At the r2SCAN+U level, Sm2CoMnO6 (P21/c) shows a mean Bader basin volume (Sm) of 14.5 Å³, a mean Bader basin volume (Co) of 8.4 Å³, a mean Bader basin volume (Mn) of 6.6 Å³ and a mean Bader basin volume (O) of 11.6 Å³. According to r2SCAN+rVV10, monoclinic K3PaTi2Te6 (C2/m, no. 12) has a mean Bader basin volume (K) of 22.1 Å³, a mean Bader basin volume (Pa) of 23.0 Å³, a mean Bader basin volume (Ti) of 13.2 Å³ and a mean Bader basin volume (Te) of 44.8 Å³. At the r2SCAN+U level, bandylite (Cu[B(OH)4]Cl) shows a mean Bader basin volume (Cu) of 9.7 Å³, a mean Bader basin volume (H) of 2.2 Å³, a mean Bader basin volume (B) of 1.1 Å³, a mean Bader basin volume (O) of 13.9 Å³ and a mean Bader basin volume (Cl) of 30.5 Å³. At the DFT-r2SCAN level, monoclinic KBaB5O9 (P21/c, no. 14) shows a mean Bader basin volume (K) of 19.4 Å³, a mean Bader basin volume (Ba) of 24.9 Å³, a mean Bader basin volume (B) of 1.4 Å³ and a mean Bader basin volume (O) of 15.7 Å³. According to DFT-r2SCAN, orthorhombic Ti2TaPt (Ama2, no. 40) has a mean Bader basin volume (Ti) of 10.9 Å³, a mean Bader basin volume (Ta) of 17.5 Å³ and a mean Bader basin volume (Pt) of 25.6 Å³. At the DFT-r2SCAN level, monoclinic PbYbF5 (C2/c, no. 15) shows a mean Bader basin volume (Pb) of 19.8 Å³, a mean Bader basin volume (Yb) of 11.4 Å³ and a mean Bader basin volume (F) of 12.9 Å³. At the DFT-r2SCAN level, Zr3Cu4Si2 (P-62m) shows a mean Bader basin volume (Zr) of 14.1 Å³, a mean Bader basin volume (Cu) of 14.5 Å³ and a mean Bader basin volume (Si) of 19.0 Å³. At the DFT-r2SCAN level, hexagonal LuPdZn (P-62m, no. 189) shows a mean Bader basin volume (Lu) of 15.0 Å³, a mean Bader basin volume (Pd) of 23.7 Å³ and a mean Bader basin volume (Zn) of 17.0 Å³. According to DFT-r2SCAN, IrZn8 (I4/mmm) has a mean Bader basin volume (Ir) of 19.9 Å³ and a mean Bader basin volume (Zn) of 13.1 Å³. According to DFT-r2SCAN, TaVSn (Cmcm) has a mean Bader basin volume (Ta) of 18.1 Å³, a mean Bader basin volume (V) of 13.0 Å³ and a mean Bader basin volume (Sn) of 22.1 Å³. At the DFT-r2SCAN level, trigonal Ag6Zn3F14 (P3, no. 143) shows a mean Bader basin volume (Ag) of 16.6 Å³, a mean Bader basin volume (Zn) of 9.6 Å³ and a mean Bader basin volume (F) of 12.7 Å³. According to r2SCAN+rVV10, C3H4F3NO (P21/c) has a mean Bader basin volume (C) of 5.7 Å³, a mean Bader basin volume (H) of 5.0 Å³, a mean Bader basin volume (O) of 17.1 Å³, a mean Bader basin volume (N) of 13.3 Å³ and a mean Bader basin volume (F) of 15.1 Å³.